Calculated properties

We ran r²SCAN on orthorhombic HfTi₂Ir (space group Immm) and found that its plasma frequency is 3.84 eV, its rms Fermi velocity is 3.70 ×10⁵ m/s, its resistivity times mean free path is 13.4 ×10⁻¹⁶ Ω m², its lowest plasma frequency is 2.63 eV, its highest plasma frequency is 5.02 eV and its resistivity times mean free path along best axis is 7.68 ×10⁻¹⁶ Ω m².

We ran PET-OMat-S (machine-learned potential) on ZrSi2CGe2 (space group Imm2) (+3% biaxial strain in the (100) plane) (remark: without LO-TO splitting) and found that its highest zone-center phonon frequency is 739 cm-1.

We ran HSE06 with spin–orbit coupling on mobile holes (h⁺) in monoclinic Ba₂GeAs₂ (space group P2₁/c) and found that its Seebeck coefficient at 900 K (doping 1e+18 per cm³) is 183 μV/K, its Seebeck coefficient at 900 K (doping 1e+19 per cm³) is 458 μV/K, its Seebeck coefficient at 900 K (doping 1e+20 per cm³) is 278 μV/K and its Seebeck coefficient at 900 K (doping 1e+21 per cm³) is 108 μV/K.

We ran r²SCAN on tetragonal CaNiSb (space group I4₁md) and found that its field gradient Vzz (Ca) is -0.17 ×10²¹ V/m², its field gradient's asymmetry (Ca) is 0.22, its quadrupole coupling size (Ca) is 0.164 MHz, its highest NQR line (Ca) is 0.035 MHz, its field gradient Vzz (Ni) is 1.49 ×10²¹ V/m² and its field gradient's asymmetry (Ni) is 0.34.